Simulation summary

Formula & Space group & System & Theory & Remark & Result & expt. \\
\hline
SnInAgSe$_{4}$ & #82 & temperature: 300, grain: 20, mass of: Ag, mass: 63.5 & Boltzmann equation in r2SCAN+rVV10, with Ag's mass set to 63.5 & - & mean lattice thermal conductivity in grains of 20 nm at 300 K by the Boltzmann equation in r2SCAN, with one element's mass changed 0.73 W/(m K) & - \\
Tl$_{3}$Li$_{2}$Br$_{5}$ & #71 & - & HSE06 hybrid DFT & - & theoretical band gap 3.3 eV & - \\
C12H10ClIN2 & P-1 & - & r2SCAN+rVV10 shifted to the HSE06 gap & - & refractive index at long wavelengths 1.94; electronic permittivity 3.74; refractive index at 589 nm 2.06; birefringence at long wavelengths 0.463; birefringence at 589 nm 0.539; onset of direct absorption at 1 per μm 2.59 eV & - \\
CsTiS2 & I-4m2 & (110) surface & r2SCAN meta-GGA & - & surface energy 0.3 J/m² & - \\
SmRbGeSe$_{4}$ & #19 & - & r2SCAN+rVV10 & 4f levels left out & energy above hull 0.0 meV/atom; density 4.98 g/cm³ & density 4.95 g/cm³ (orthorhombic, calculated from X-ray cell) \\
ZnAuCa$_{2}$N & #11 & - & r2SCAN meta-GGA & - & plasma frequency 3.38 eV; rms Fermi velocity 4.99 ×10⁵ m/s; resistivity times mean free path 23.9 ×10⁻¹⁶ Ω m²; lowest plasma frequency 1.65 eV; highest plasma frequency 5.01 eV; resistivity times mean free path along best axis 12.5 ×10⁻¹⁶ Ω m² & - \\
CaAg$_{2}$Cs$_{3}$Cl$_{9}$ & #164 & - & r2SCAN+rVV10 & - & nearest neighbours (Ag–Cl) 2.54 Å; nearest neighbours (Ca–Cl) 2.68 Å; nearest neighbours (Cs–Cl) 3.65 Å & - \\
AgPt$_{2}$Sr$_{5}$ & #140 & - & r2SCAN meta-GGA & - & nearest neighbours (Pt–Pt) 2.88 Å; nearest neighbours (Sr–Pt) 3.15 Å; nearest neighbours (Sr–Ag) 3.54 Å & - \\
Zn$_{2}$Mg$_{3}$Te$_{5}$ & #8 & cell parameters taken from Cd$_{3}$Zn$_{2}$Te$_{5}$ & r2SCAN meta-GGA & - & theoretical smallest direct gap 2.412 eV & - \\
Ag$_{5}$LaBa$_{2}$S$_{6}$ & #12 & negative charge carriers (e⁻) & r2SCAN + SOC & - & Seebeck coefficient at 600 K (doping 1e+18 per cm³) -561 μV/K; Seebeck coefficient at 600 K (doping 1e+19 per cm³) -363 μV/K; Seebeck coefficient at 600 K (doping 1e+20 per cm³) -175 μV/K; Seebeck coefficient at 600 K (doping 1e+21 per cm³) -37 μV/K & - \\
In$_{8}$RhHo$_{2}$ & #123 & - & r2SCAN meta-GGA & - & plasma frequency 4.88 eV; rms Fermi velocity 7.84 ×10⁵ m/s; resistivity times mean free path 17.0 ×10⁻¹⁶ Ω m²; lowest plasma frequency 3.66 eV; highest plasma frequency 5.39 eV; resistivity times mean free path along best axis 14.3 ×10⁻¹⁶ Ω m² & - \\
Ti$_{3}$Zr$_{5}$N$_{4}$ & #25 & neutral titanium-on-zirconium antisite defect (site 3 of 4), 36-atom simulation cell & HISS & - & density of states within about 0.4 eV of the Fermi level 0.381 states/eV per atom & - \\
LaSbTe & Pnma & - & r2SCAN+rVV10 shifted to the HSE06 gap & - & refractive index at long wavelengths 3.96; electronic permittivity 15.7; refractive index at 589 nm 4.40; birefringence at long wavelengths 0.701; birefringence at 589 nm 1.132; onset of direct absorption at 1 per μm 0.87 eV & - \\
HgAg$_{2}$SiSTe$_{3}$ & #8 & - & r2SCAN meta-GGA & - & lowest optical phonon at the zone centre (negative if imaginary) 22.71 cm⁻¹ & - \\
SnCe$_{2}$O$_{2}$ & #139 & - & HSE06 hybrid DFT & - & sizes of the largest moments within atomic spheres (Ce) 0.87 μB & - \\
PtRh$_{4}$V$_{5}$ & #123 & - & r2SCAN meta-GGA & - & states at Fermi level with spin-orbit coupling 0.91 per eV per atom; cohesive energy with spin-orbit coupling 5.38 eV/atom & - \\